Calculated properties

According to r2SCAN with spin–orbit coupling, Rb3MnF7 (P4/mbm) has a magneto-crystalline anisotropy energy density K_MCA of -0.019 MJ/m³, a magneto-crystalline anisotropy energy E_MCA of -0.023 meV per magnetic atom and a magnetic polarization J (spin only) of 0.19 T.

According to r2SCAN with spin–orbit coupling, CrHI4 (C2/c) has a magneto-crystalline anisotropy energy density K_MCA of 1.08 MJ/m³, a magneto-crystalline anisotropy energy E_MCA of 1.5 meV per magnetic atom and a magnetic polarization J (spin only) of 0.16 T.